compound, symmetry, theory, calculated E_gap [eV]
CuZr6N4, Cmcm, r2SCAN meta-GGA, 0.00